DFT results

## ErAgW2O8 (space group C2/m), at 300 K
r²SCAN results
cutoff frequency for 50% of the phonon heat transport: 58 cm⁻¹
cutoff frequency for 90% of the phonon heat transport: 389 cm⁻¹

## LaY(AsO₄)₂ (space group I4̄)
r²SCAN results
occupation n_5d per La atom: 1.1
centroid of the occupied La 5d PDOS (E_VBM = 0): -2.93 eV
occupation n_4f per La atom: 0.2
centroid of the occupied La 4f PDOS (E_VBM = 0): -1.82 eV
occupation n_4d per Y atom: 1.1
centroid of the occupied Y 4d PDOS (E_VBM = 0): -2.92 eV

## Ti₆InBi intermetallic (space group Amm2), neutral titanium vacancy (VTi) (site 2 of 4), periodic cell with 32 atoms
r²SCAN results
electronic DOS in a window of about ±0.4 eV centered on the Fermi energy: 1.192 states/eV per atom

## MgZn3S2Te2 (space group C2), -0.8% uniaxial strain along [100]
HSE06 results
calculated Eg^dir: 2.604 eV
E(ε) − E(0): 0.275 meV/atom
uniaxial normal stress (compression negative): -0.439 GPa

## Rb₂NbF₆ (rubidium niobium fluoride) (space group P3̄m1), (011̄1) surface, top layer 2 F, then F, from the bulk band edges
HSE06 results
conduction band minimum below the vacuum level: 2.42 eV

## MgAl₂Se₄ (magnesium aluminum selenide) (space group I4̄), hole-type charge carriers
r2SCAN+SOC results
(PF/τ)_max (300 K): 20 ×10¹⁰ W/(m K² s)
(PF/τ)_max (600 K): 33 ×10¹⁰ W/(m K² s)
(PF/τ)_max (900 K): 38 ×10¹⁰ W/(m K² s)

## Gd₃Ni₂Pb intermetallic (space group I4cm)
r²SCAN results
V/N: 23.0 Å^3/atom

## CsSnBr3 (space group P4/mbm), on the lattice of CsPbBr3
HSE06 results
energy at which optical absorption first reaches 10 per micrometre: 2.593 eV
power reflection coefficient at 589 nm: 16.88 %
index of refraction at 589 nm: 2.352
optical constant k at λ = 589 nm: 0.286
index of refraction at 193 nm: 1.487
optical constant k at λ = 193 nm: 0.674

## tetragonal Bi₂O₂Se(103) grown on cubic SrTiO₃(110)
r2SCAN+rVV10 with HSE06 band edges results
valence band step from SrTiO₃ to Bi₂O₂Se: 1.68 eV

## Y3InSe6 (space group Cmc21)
r2SCAN+rVV10 results
calculated smallest direct gap: 2.02 eV

## CsKNpCl₆ (cesium potassium neptunium chloride) (space group P3̄1c)
r2SCAN+U results
formation energy relative to the convex hull: 42 meV/atom
D_calc: 3.20 g/cm^3

## zinc-blende CdO
PET-OMAD-S (machine-learned potential) results
isotropic average of the lattice thermal conductivity tensor at 300 K: 13.04 W/m-K
directionally averaged lattice thermal conductivity at 300 K without isotope scattering: 13.51 W/m-K

## K2CuCrS4 (space group Fddd)
HSE06 results
calculated energy band gap: 0.98 eV

## LaFeN₂ (lanthanum iron nitride) (space group P3₁21)
r²SCAN results
B/G: 2.11
longitudinal wave velocity: 5.95 km s⁻¹
vt: 3.21 km s⁻¹
Debye velocity: 3.58 km s⁻¹
characteristic Debye temperature Θ: 434 K
lower limit of lattice thermal conductivity: 1.1 W/m-K

## Na₃Np₂VSe₆ (sodium neptunium vanadium selenide) (space group C2/m)
r²SCAN results
mean Bader effective charge QB of Na: 0.86 e
mean Bader effective charge QB of Np: 1.84 e
mean Bader effective charge QB of V: 1.31 e
mean Bader effective charge QB of Se: -1.26 e

## ordered W₀.₇₅Mo₀.₂₅ (space group Immm)
r²SCAN results
Drude plasma energy: 7.5 eV
r.m.s. band velocity at the Fermi level: 0.91 ×10⁶ m/s
N_↑(EF) + N_↓(EF): 0.42 per eV per atom
EPC constant λ: 0.29
electron-phonon coupling parameter for transport: 0.28
median phonon energy weighted by α_tr²F(ω)/ω: 21 meV

## Y2AgAu2 (space group P4/mbm)
r²SCAN results
electric field gradient Vzz at Y: 4.94 ×10²¹ V/m²
quadrupole asymmetry parameter for yttrium: 0.74
electric field gradient Vzz at Ag: 12.0 ×10²¹ V/m²
quadrupole asymmetry parameter for silver: 0.00

## K₂BaCd₂Se₄ (potassium barium cadmium selenide) (space group C2/m)
MGGAC results
calculated Eg^dir: 2.412 eV

## K₂Ag₂GeS₄ (space group Fddd)
r²SCAN results
hole effective mass along [001]: 0.52 m₀
b-axis hole effective mass: 1.8 m₀
hole effective mass along [100]: 4.6 m₀

## La₂Cr₂C₂N (space group C2/m)
r²SCAN results
partial DOS of La 5d states at EF per eV and La atom: 0.43
partial DOS of La 4f states at EF per eV and La atom: 0.11
partial DOS of Cr 3d states at EF per eV and Cr atom: 0.95
partial DOS of C 2p states at EF per eV and C atom: 0.19
partial DOS of N 2p states at EF per eV and N atom: 0.094

## W3Rh2Pt (space group P3m1)
HSE06 results
V/N: 15.0 Å^3/atom

## Zn₂TcBr₈ (zinc technetium bromide) (space group C2/m)
HSE06 results
calculated energy band gap: 2.00 eV

## K₃PrTm₂Se₆ (potassium praseodymium thulium selenide) (space group C2/m)
r2SCAN+rVV10 results
remark: 4f levels left out
formation energy relative to the convex hull: 8 meV/atom
D_calc: 5.15 g/cm^3

## CsYCdSe₃ (cesium yttrium cadmium selenide) (space group Cmcm), gadolinium atom occupying a cadmium lattice site (GdCd), at the defect's most favorable μ limit
r2SCAN+rVV10 with HSE06 band edges results
formation energy in the +1 charge state with the Fermi level at the valence band maximum: -0.08 eV
formation energy in the -1 charge state with the Fermi level at the valence band maximum: 5.39 eV